{"compound": "C46H26Br6N8O12", "space_group": "P-1", "system": "at 3 GPa", "method": "rVV10", "longest distance from C to its first shell of neighbours [Å]": 1.548, "change in volume [%]": -12.54}